Computed values

## double perovskite InO6Sr2Ta, Li atom occupying a Sr lattice site
r2SCAN with HSE06 band edges results
free-to-bound emission linewidth at 300 K (electron capture in charge state 0): 0.65 eV

## monoclinic Ga2S3 [Cc, monoclinic], S self-interstitial
r2SCAN with HSE06 band edges results
luminescence band width at 300 K for capture of a hole by the defect with charge -2: 0.47 eV